Simulation summary

A neutral Cl interstitial in RbScIn2Cl6 in R3 (30-atom cell, from the pure elements) was studied in DFT-PBEsol, where its defect formation energy equals -0.5 eV.